First-principles data

| compound | space group | functional | result |
|---|---|---|---|
| Pr$_6$Fe$_{13}$Ag | I4/mcm | r2SCAN | cell volume 1539 Å³; number of formula units Z 4 |
| AuGeSb | F$\bar{4}$3m | HSE06 | unit cell volume 280.9 Å³; number of atoms in the cell 12 |
| InAlSb2 | R3m | r2SCAN | volume of the conventional unit cell (hexagonal axes) 387.3 Å³; number of atoms in the cell 12 |
| HfMoS$_4$ | C2/m | rev-vdW-DF2 | conventional cell volume 234.9 Å³; number of atoms in the cell 12 |